We ran r²SCAN on NaY₂AgSe₄ (No. 10) (-3% [010] uniaxial strain, lateral dimensions fixed) and found that its theoretical band gap E_g is 1.73 eV.